Computed values

Crystal	Symmetry	Functional	Remark	Result
ordered Hf0.25Zr0.25Ti0.5SSe	C2/m, monoclinic	rev-vdW-DF2	-	volume of the conventional unit cell (24 atoms) 531.6 Å³
C13H10N4S5	C2, monoclinic	PET-OMat-S+D3(BJ) (machine-learned potential)	-	volume of the conventional unit cell (Z = 2) 768.6 Å³; volume per atom 12.01 Å³
Ta3Sn	Pm-3n	DFT-r2SCAN	-	volume of the conventional unit cell (8 atoms) 148.4 Å³; volume per atom 18.55 Å³
BaSr3Cu4	P3m1	r2SCAN+rVV10	-	volume of the conventional unit cell 252.9 Å³; number of formula units Z 1
scandium lead carbide (Sc3PbC)	Pm-3m, cubic	DFT (LDA)	-	volume of the conventional unit cell (Z = 1) 88.65 Å³
Hf2InGa	P4/mmm	HISS	-	volume of the conventional unit cell 78.78 Å³; number of formula units Z 1; volume per atom 19.69 Å³
SnSe	P3m1	DFT (LDA)	doubtful: it relaxed to a cell whose proportions differ from the given one's by over 8%	volume of the conventional unit cell (2 atoms) 54.33 Å³
Al2GeMgO6	P-3m1, trigonal	r2SCAN+D3(BJ)	-	volume of the conventional unit cell (Z = 1) 103.6 Å³
Ga2SSe2	Imm2, orthorhombic	DFT-r2SCAN	-	volume of the conventional unit cell 242.6 Å³; number of formula units Z 2
scandium aluminum nitride (Sc2AlN3)	P-3m1, trigonal	DFT-r2SCAN	-	volume of the conventional unit cell 62.34 Å³; number of formula units Z 1
intermetallic Ba2MgCu	R3m, rhombohedral	DFT-r2SCAN	-	volume of the conventional unit cell (hexagonal axes) 507.5 Å³; number of atoms in the cell 12
Mg3CdBeSeTe4	Cm	MACE-MPA-0 (machine-learned potential)	-	volume of the conventional unit cell 618.3 Å³; number of formula units Z 2
lithium indium ruthenium oxide (LiIn2RuO6)	R3, rhombohedral	DFT-r2SCAN	-	volume of the conventional unit cell (hexagonal axes) 348.3 Å³; number of formula units Z 3
copper magnesium tin telluride (Cu2MgSnTe4)	I-42m, tetragonal	DFT-r2SCAN	-	volume of the conventional unit cell 479.0 Å³; number of formula units Z 2
SiO2 (silicon dioxide)	Immm, orthorhombic	DFT-r2SCAN	-	volume of the conventional unit cell 802.4 Å³; number of formula units Z 12
intermetallic LaMnAl3	Pm-3m, cubic	DFT-PBEsol	-	volume of the conventional unit cell (5 atoms) 96.22 Å³
scandium zirconium carbide (ScZr2C3)	C2/m, monoclinic	DFT-r2SCAN	-	volume of the conventional unit cell (24 atoms) 331.0 Å³; volume per atom 13.79 Å³
hafnium titanium tantalum nitride (HfTiTaN3)	P-3m1, trigonal	PET-OMAD-S (machine-learned potential)	-	volume of the conventional unit cell (Z = 2) 124.8 Å³; volume per atom 10.40 Å³
lead mercury selenide (PbHgSe2)	I-42d, tetragonal	DFT (LDA)	-	volume of the conventional unit cell 519.0 Å³; number of formula units Z 4; volume per atom 32.44 Å³
GaAlB2N4	Pm	DFT (LDA)	-	volume of the conventional unit cell (8 atoms) 64.93 Å³
cadmium tin sulfide (Cd3SnS4)	P4/mmm, tetragonal	PET-OMAD-S (machine-learned potential)	-	volume of the conventional unit cell 164.8 Å³; number of formula units Z 1
lead germanide (PbGe3)	I-42d, tetragonal	DFT-HSE06	-	volume of the conventional unit cell 430.9 Å³; number of atoms in the cell 16
Ag2BiSbSe4	Cmme, orthorhombic	DFT-PBEsol	-	volume of the conventional unit cell (32 atoms) 749.3 Å³
Au (gold)	Im-3m, cubic	DFT-r2SCAN	-	volume of the conventional unit cell 35.32 Å³; number of atoms in the cell 2
Br2NbS2Ta	Cm, monoclinic	optB86b-vdW	-	volume of the conventional unit cell 530.6 Å³; number of formula units Z 4
GeMnN3Zr	Pc, monoclinic	DFT-r2SCAN	-	volume of the conventional unit cell (72 atoms) 866.9 Å³; volume per atom 12.04 Å³
scandium indium oxide (ScInO3)	R3c, rhombohedral	DFT-PBEsol	-	volume of the conventional unit cell (hexagonal axes, Z = 6) 364.0 Å³; volume per atom 12.13 Å³
molybdenum zirconium carbide (MoZrC2)	P3m1, trigonal	DFT-PBEsol	-	volume of the conventional unit cell 103.5 Å³; number of formula units Z 2
Ni5Pt6Zn	Immm	DFT-r2SCAN	-	volume of the conventional unit cell 319.2 Å³; number of atoms in the cell 24; volume per atom 13.30 Å³
intermetallic Na2Sc4Pd5	I4/mmm, tetragonal	r2SCAN+rVV10	-	volume of the conventional unit cell 431.0 Å³; number of atoms in the cell 22
W2N (ditungsten nitride)	P6_3/mmc, hexagonal	DFT-r2SCAN	-	volume of the conventional unit cell (Z = 2) 72.66 Å³
zirconium titanium selenide (Zr3TiSe8)	Pmm2, orthorhombic	DFT-PBEsol	-	volume of the conventional unit cell 307.9 Å³; number of formula units Z 1